Calculated properties

At the r²SCAN level, substitutional In on the Si site at the C49-TiSi<sub>2</sub>(131)/Si(111) interface (1.3×10¹⁴ per cm²) (remark: a nearly equal site gives another shift; an idealized interface; this method failed its lab check) shows a ΔE vs. main interface site (Si site, Si interior) of 1.19 eV, a relative energy ΔE (Si site, Si atomic layer 6, main interface site = 0) of 1.13 eV, a solute energy relative to the main interface site (Si site, third atomic layer on the Si side) of 0.44 eV, an energy difference ΔE (substitutional site in the 2nd Si atomic plane minus main interfacial site) of 0.00 eV, a relative energy E<sub>rel</sub> on a lattice site in the 1st atomic plane of Si (main interface site taken as zero) of 0.36 eV and a relative energy of the impurity substituting for Si in the first C49-TiSi<sub>2</sub> atomic layer, referenced to the main interface site of 0.03 eV.
According to r²SCAN, C_Si substitutional impurity at the NiSi(100)∥Si(111) interface (1.3×10¹⁴ per cm²) (remark: another sort of site lies lower; the contact is strongly strained; an idealized interface; this method failed its lab check) has an energy for Ni-site substitution in the NiSi interior with respect to the main interfacial site of 1.11 eV and an energy for Si-site substitution in the NiSi interior with respect to the main interfacial site of 2.27 eV.